| crystal | space group | system | method | remark | result |
|---|---|---|---|---|---|
| rhombohedral K₂TlSbCl₆ | R3 | neutral chlorine self-interstitial, supercell size: 30 atoms, reference: pure elements | PBEsol | - | formation energy 0.02 eV |
| rhombohedral CrGeSe₃ | R3̄ | - | r²SCAN+rVV10 | - | nearest neighbours (Ge–Ge) 2.33 Å; nearest neighbours (Ge–Se) 2.37 Å; nearest neighbours (Cr–Se) 2.58 Å |
| Fe3Cr2Si3O12 | Cc | - | r²SCAN+U | - | elastic constant (C11) 292 GPa; elastic constant (C12) 108 GPa; elastic constant (C13) 107 GPa; elastic constant (C22) 270 GPa; elastic constant (C23) 132 GPa; elastic constant (C33) 268 GPa |
| monoclinic Ca₃Pd₇Si₄ | C2/m | (112) facet, PdSi₂ termination above Pd | r2SCAN | - | work function 3.80 eV |
| TaCuAl4 | P4/mmm | - | PBEsol | - | lowest optical phonon at the zone centre (negative if imaginary) 130.4 cm⁻¹; resistivity from phonons at 300 K (in the basal plane) 25.20 μΩ cm; resistivity from phonons at 300 K (along c) 21.20 μΩ cm; electron-phonon coupling constant λ 0.483; electrons' mean free path at 300 K 5.573 nm |
| Ca2SnO2Se2 | C2/m | - | r2SCAN | - | electron Frohlich coupling 2.69; electron polaron binding 107 meV; electron polaron mass 2.2 m_e; hole Frohlich coupling 2.11; hole polaron binding 83 meV; hole polaron mass 1.0 m_e |
| SrLaCuTe2S | Cmcm | - | r²SCAN + SOC | The undoped crystal's own electrons and holes change the coefficient by 10 μV/K or more up to 10¹⁸ per cm³ at 900 K, and the second set's often at heavier doping and lower temperature too. Those values hang on the gap, and on giving electrons and holes the same relaxation time. r2SCAN usually makes a gap too narrow. HSE06 gives these bands a gap of 1.07 eV | undoped Seebeck coefficient with scattering by density of states (600 K) -379 μV/K; undoped Seebeck coefficient with scattering by density of states (900 K) -349 μV/K |
| chalcopyrite AgInTe₂ | - | at 1 GPa | HISS | - | lowest optical phonon at the zone centre (negative if imaginary) 32.13 cm⁻¹ |
| orthorhombic NaPt₃O₆ | Cmmm | - | r2SCAN | - | net magnetic moment 0.06 μB/atom |
| Ba2WMoO8 | I-4 | at 300 K | r2SCAN | - | median free path (heat carriers) 20 nm; median speed (heat carriers) 2.0 km/s; median lifetime (heat carriers) 8.3 ps |
| K2SnSbH | P21/m | - | r²SCAN+rVV10 | - | electron mass (along b) 0.093 m_e; electron mass (at 6° from [10−1]) 0.26 m_e; electron mass (at 23° from the normal to the bc plane) 1.8 m_e |
| CuAu-I-type MnPt | - | - | r2SCAN | - | density 14.13 g/cm³; energy above competing phases -172 meV/atom; cohesive energy 5.21 eV/atom; states at Fermi level 0.09 per eV per atom |
| tetragonal In₂AlBSb₄ | P4̄2m | - | PET-MAD-S 1.6 (machine-learned potential) | - | formation energy 0.03 eV/atom |
| tetragonal MgZnSe₂ | I4̄2d | - | HSE06 | - | electronic permittivity 5.05; refractive index 2.25; birefringence 0.013; reflectance below the gap 0.147; electronic polarisability 13.3 Å³ per formula unit |
| orthorhombic KBrO₂F₂ | Cmcm | - | r2SCAN | - | distance to the next valence band 0.08 eV |
| tetragonal Hf₂Pd₂GaSb | I4̄2d | evaluated at temperature T = 600 K | r2SCAN | - | frequency below which heat is carried in 100 nm grains (50%) 61 cm-1; frequency below which heat is carried in 100 nm grains (90%) 130 cm-1 |
| trigonal HfCrAs₂ | P3̄m1 | - | r2SCAN | - | shear modulus 71.2 GPa; Young's modulus 174 GPa; Poisson ratio 0.23; density 8.54 g/cm³; hydrostatic bulk modulus 106 GPa; universal anisotropy index 0.47 |
| tetragonal Th₅Ir₂H₈O₆ | I4/mmm | - | r²SCAN+rVV10 | - | formation energy -2.10 eV/atom |
| tetragonal MnPt₉Zn₂ | P4/mmm | - | r2SCAN | - | shear modulus 80.2 GPa; Young's modulus 216 GPa; Poisson ratio 0.35; density 18.1 g/cm³; hydrostatic bulk modulus 232 GPa; universal anisotropy index 0.44 |
| Ti3Sb | I4/mmm | Pb substituting for Sb, 1 in 9 | PBEsol | - | substitution energy 1.13 eV |
| IrSi on Si(111), with segregated S | - | - | r2SCAN | - | interface energy 0.59 J/m² |
| Ag3InCl8 | C2/m | - | r²SCAN+rVV10 | - | states at the Fermi level per eV per atom of its element (Ag 4d) 0.73; states at the Fermi level per eV per atom of its element (In 5s) 0.001; states at the Fermi level per eV per atom of its element (In 5p) 0.017; states at the Fermi level per eV per atom of its element (Cl 3p) 0.39 |
| orthorhombic BaPdS₂ | Cmcm | CB electrons | HSE06 + SOC | - | Seebeck coefficient at 900 K (doping 1e+18 per cm³) -616 μV/K; Seebeck coefficient at 900 K (doping 1e+19 per cm³) -429 μV/K; Seebeck coefficient at 900 K (doping 1e+20 per cm³) -254 μV/K; Seebeck coefficient at 900 K (doping 1e+21 per cm³) -129 μV/K |
| rhombohedral NaErS₂ | R3̄m | sodium-site vacancy | HSE06 | further charges may be stable; 4f levels left out | transition level above valence band (+1/-1) 0.32 eV; transition level below conduction band (+1/-1) 2.93 eV |